Simulation summary

tetragonal CdIn<sub>2</sub>Se<sub>4</sub> in I-42m by phonons at Γ and the response to a field (r²SCAN+rVV10) -> static relative permittivity supplied to AMSET 10.3, effective polar optical phonon energy 22 meV
scheelite-type BaWO<sub>4</sub> in I4<sub>1</sub>/a by phonons at Γ and the response to a field (r²SCAN+U) -> static relative permittivity supplied to AMSET 8.7, effective polar optical phonon energy 35 meV
monoclinic ZrNF in P2<sub>1</sub>/c by phonons at Γ and the response to a field (r²SCAN) -> static relative permittivity supplied to AMSET 21.0, effective polar optical phonon energy 72 meV
trirutile ZnSb<sub>2</sub>O<sub>6</sub> by phonons at Γ and the response to a field (r²SCAN) -> static relative permittivity supplied to AMSET 11.7, effective polar optical phonon energy 69 meV
orthorhombic Sn<sub>2</sub>Se<sub>3</sub> in Pnma by phonons at Γ and the response to a field (r²SCAN+rVV10) -> static relative permittivity supplied to AMSET 21.9, effective polar optical phonon energy 18 meV